DFT results

Task: estimate the r²SCAN+rVV10 result for CaLaPS (R3m, no. 160) (at T = 300 K).
Answer: cutoff frequency for 50% of the phonon heat transport in 100 nm grains 85 1/cm and cutoff frequency for 90% of the phonon heat transport in 100 nm grains 173 1/cm

Task: estimate the DFT-r2SCAN result for Cu15Si4 (I-43d) (at 300 K).
Answer: cutoff frequency for 50% of the phonon heat transport in 100 nm grains 55 1/cm and cutoff frequency for 90% of the phonon heat transport in 100 nm grains 126 1/cm

Q: What does r²SCAN+U give for NiRuSbO6 (P-31c, no. 163) (at T = 600 K)?
A: The cutoff frequency for 50% of the phonon heat transport in 100 nm grains is 92 1/cm and the cutoff frequency for 90% of the phonon heat transport in 100 nm grains is 260 1/cm.

Task: estimate the DFT-r2SCAN result for Ba2PbB6O12 (R-3c) (at 300 K).
Answer: cutoff frequency for 50% of the phonon heat transport in 100 nm grains 42 1/cm

Task: estimate the DFT-r2SCAN result for BaCrSe2F (P21/m, no. 11) (at T = 300 K).
Answer: cutoff frequency for 50% of the phonon heat transport in 100 nm grains 56 1/cm and cutoff frequency for 90% of the phonon heat transport in 100 nm grains 138 1/cm

Task: estimate the r²SCAN+rVV10 result for AuGaSe2 (Cc, no. 9) (at T = 300 K).
Answer: cutoff frequency for 50% of the phonon heat transport in 100 nm grains 32 1/cm and cutoff frequency for 90% of the phonon heat transport in 100 nm grains 159 1/cm

Task: estimate the DFT-r2SCAN result for alpha-calcium silicon nitride (at T = 600 K).
Answer: cutoff frequency for 50% of the phonon heat transport in 100 nm grains 94 1/cm and cutoff frequency for 90% of the phonon heat transport in 100 nm grains 579 1/cm

Q: What does DFT-r2SCAN give for triclinic Ca2P2O7·2H2O (at T = 300 K)?
A: The cutoff frequency for 50% of the phonon heat transport in 100 nm grains is 64 1/cm and the cutoff frequency for 90% of the phonon heat transport in 100 nm grains is 185 1/cm.

Task: estimate the DFT-r2SCAN result for InGaO2 (R-3m) (at 300 K).
Answer: cutoff frequency for 50% of the phonon heat transport in 100 nm grains 114 1/cm and cutoff frequency for 90% of the phonon heat transport in 100 nm grains 281 1/cm

Task: estimate the DFT-r2SCAN result for minium (red lead) (at T = 300 K).
Answer: cutoff frequency for 50% of the phonon heat transport in 100 nm grains 40 1/cm and cutoff frequency for 90% of the phonon heat transport in 100 nm grains 286 1/cm

Task: estimate the DFT-r2SCAN result for MgCd2ZnO4 (Imma, no. 74) (at T = 300 K).
Answer: cutoff frequency for 50% of the phonon heat transport in 100 nm grains 74 1/cm and cutoff frequency for 90% of the phonon heat transport in 100 nm grains 258 1/cm

Q: What does r²SCAN+rVV10 give for CdAlSbTe (R3m, no. 160) (at T = 300 K)?
A: The cutoff frequency for 50% of the phonon heat transport in 100 nm grains is 57 1/cm and the cutoff frequency for 90% of the phonon heat transport in 100 nm grains is 104 1/cm.